First-principles data

r2SCAN run on NaC6(0001) slab (space group P-6m2, No. 187) finished: E_surf = 0.09 J m⁻²
r2SCAN+rVV10 run on CuPtSbS2(130) slab (space group Cmc2_1, No. 36) finished: E_surf = 0.80 J m⁻²
r2SCAN run on TiWC2(01-15) slab (space group R3m, No. 160) finished: E_surf = 2.96 J m⁻²
r2SCAN run on Ag6Ge4Si6P12S(100) slab (space group I-43m, No. 217) finished: E_surf = 0.99 J m⁻²
r2SCAN run on Sc3Rh3GeAs2(10-10) slab (space group P-62m, No. 189), terminated by Sc over As finished: E_surf = 1.68 J m⁻²
r2SCAN run on Heusler Cu2HfAl (space group Fm-3m), (110) surface finished: E_surf = 1.94 J m⁻²
r2SCAN run on Be8Sn7SiAs12P4(100) slab (space group P1, No. 1) (remark: perhaps lowered by a distortion) finished: E_surf = 0.95 J m⁻²
MS-B86bl run on Zr4N(110) slab (space group Cmce, No. 64), t_film = 11.1 Å (remark: doubtful: it includes the strain energy of another functional's geometry) finished: E_surf = 2.21 J m⁻²
r2SCAN run on ZnBeGe2N4(230) slab (space group Pc, No. 7) (remark: may be polar) finished: E_surf = 2.12 J m⁻²
r2SCAN+U run on hexagonal FeInO3(0001) slab (space group P6_3/mmc, No. 194) (remark: may be polar) finished: E_surf = 1.52 J m⁻²
r2SCAN run on Cu7Si6O18 (space group R3), (12-32) surface finished: E_surf = 0.76 J m⁻²
r2SCAN run on β-yttrium disilicate(132) slab finished: E_surf = 1.25 J m⁻²
r2SCAN run on IrAlSi6(10-11) slab (space group R-3, No. 148) finished: E_surf = 1.48 J m⁻²
r2SCAN run on D019 MoIr3(10-13) slab finished: E_surf = 3.08 J m⁻²
r2SCAN run on LaTiO2N (lanthanum titanium oxynitride) (space group I2_12_12_1, No. 24), (101)-oriented surface finished: E_surf = 1.48 J m⁻²
HSE06 run on YbCdSn(10-10) slab (space group P-62m, No. 189), t_film = 19.4 Å (remark: doubtful: it includes the strain energy of another functional's geometry) finished: E_surf = 0.92 J m⁻²
r2SCAN run on Pd5Ge(001) slab (space group C2/m, No. 12), terminated by half a layer of Pd over Pd and Pd finished: E_surf = 1.47 J m⁻²
r2SCAN+rVV10 run on CsHg3Bi(111) slab (space group I4mm, No. 107) finished: E_surf = 0.38 J m⁻²
r2SCAN+rVV10 run on BaSrCa2Se4(111) slab (space group P2/m, No. 10), terminated by BaSrCa2Se4 over BaSrCa2Se4 finished: E_surf = 0.49 J m⁻²
r2SCAN run on Sr2Cu (space group C2/m), (010) surface, 6.4 Å film finished: E_surf = 0.56 J m⁻²
r2SCAN run on Y8ZrN6(01-18) slab (space group R-3, No. 148) finished: E_surf = 1.69 J m⁻²
SevenNet-l3i5 (machine-learned potential) run on Sc2ZrO (space group P63/mmc), (10-10) surface, 8.2 Å film finished: E_surf = 0.58 J m⁻²
r2SCAN run on KAgF4 (space group I4/mcm), (100) surface, ending in 2 F over KAg finished: E_surf = 0.23 J m⁻²
r2SCAN run on Zn2SnGeP4(211) slab (space group I-4, No. 82) finished: E_surf = 0.91 J m⁻²
r2SCAN run on AgGaSnSiP4 (space group I-4), (132) surface (remark: may be polar) finished: E_surf = 0.91 J m⁻²
HSE06 run on MgAg3ZnGa(100) slab (space group P2_1/m, No. 11), t_film = 7.4 Å (remark: doubtful: it includes the strain energy of another functional's geometry) finished: E_surf = 0.93 J m⁻²
HISS+SOC run on AuNiSb(110) slab (space group F-43m, No. 216), t_film = 4.2 Å (remark: doubtful: it includes the strain energy of another functional's geometry) finished: E_surf = 0.98 J m⁻²
r2SCAN run on CaAuAs(0001) slab (space group P6_3/mmc, No. 194), terminated by half a layer of Ca over AuAs finished: E_surf = 0.90 J m⁻²
r2SCAN run on γ-tantalum oxynitride(010) slab, terminated by TaON over TaON finished: E_surf = 1.19 J m⁻²
r2SCAN+U run on SrV2O5(001) slab (space group Pmmn, No. 59), terminated by 2 O over Sr finished: E_surf = 1.25 J m⁻²
r2SCAN run on Cd2GeAs4 (space group Pnma), (100) surface, ending in As over Cd2As finished: E_surf = 0.52 J m⁻²
r2SCAN run on NaAg2Mg2Ga3S8(120) slab (space group P2, No. 3) finished: E_surf = 0.55 J m⁻²